Calculated properties

tetragonal KCuMnSe2 (I-4m2) by r2SCAN+rVV10 -> volume of the unit cell (Z = 2) 222.7 Å³
rhombohedral In2PbMo2O8 (R-3m) by GGA-PBEsol -> cell volume V (hexagonal axes) 655.6 Å³, number of formula units Z 3, volume per atom 16.81 Å³
Sm3CoSn (Pm-3m) by PET-OMat-S (machine-learned potential) -> volume of the conventional unit cell (Z = 1) 140.7 Å³
ZrPTe (P4/nmm) by r2SCAN+rVV10 -> volume of the conventional unit cell (6 atoms) 136.9 Å³
monoclinic V2O5 (Cc) by HSE06 hybrid DFT -> volume of the unit cell (28 atoms) 495.0 Å³
tetragonal La4S7 (I-42m) by r2SCAN meta-GGA -> unit cell volume 539.2 Å³, number of formula units Z 2
cubic Ti4IrRh3As4 (P-43m) by r2SCAN meta-GGA -> unit cell volume 202.4 Å³, number of formula units Z 1
orthorhombic La5Ge2Te2 (Cmce) by r2SCAN+rVV10 -> cell volume (Z = 4) 1114 Å³
cubic LaPb2TaO6 (Fm-3m) by SevenNet-0 (machine-learned potential) -> volume of the unit cell 658.0 Å³, number of atoms in the cell 40, volume per atom 16.45 Å³
tetragonal LiPd6As (I4/mmm) by r2SCAN meta-GGA -> unit-cell volume (Z = 2) 228.3 Å³, volume per atom 14.27 Å³
CsAuS (Cmcm) by HSE06 hybrid DFT -> unit cell volume (Z = 4) 423.2 Å³
monoclinic Ir2NiCu2Al5 (Cm) by MACE-MPA-0 (machine-learned potential) -> cell volume V (20 atoms) 291.3 Å³
cubic Zr3Pt4Sb4 (P-43m) by r2SCAN meta-GGA -> volume of the unit cell (11 atoms) 256.0 Å³
orthorhombic CsNi12Be8CdAs4 (Pmmm) by r2SCAN meta-GGA -> unit cell volume 341.4 Å³, number of atoms in the cell 26
monoclinic Sr3Au2Sn4 (C2/m) by HSE06 hybrid DFT -> unit cell volume (Z = 2) 518.6 Å³
MgZn2O3 (P3m1) by r2SCAN meta-GGA -> cell volume (6 atoms) 71.03 Å³
orthorhombic PrPdGa2 (Cmcm) by r2SCAN meta-GGA -> volume of the unit cell (Z = 4) 315.7 Å³, volume per atom 19.73 Å³
cubic Li3La3Bi4 (I-43d) by GGA-PBE -> unit cell volume (Z = 4) 1080 Å³
MnRhSi (Pnma) by r2SCAN meta-GGA -> conventional cell volume (12 atoms) 166.8 Å³
tetragonal MoWO5 (I4mm) by HSE06 hybrid DFT -> cell volume 242.8 Å³, number of atoms in the cell 14
orthorhombic Zr2AuC (Cmcm) by r2SCAN meta-GGA -> conventional cell volume (Z = 4) 266.4 Å³
monoclinic Sr2LaO3 (C2/m) by GGA-PBEsol -> unit cell volume (Z = 2) 200.2 Å³
O3-LiCoO2 by GGA-PBE -> volume of the unit cell (hexagonal axes, Z = 3) 98.39 Å³
ZnCdAsCl (P-6m2) by PET-OMAD-S (machine-learned potential) -> conventional cell volume (Z = 1) 97.31 Å³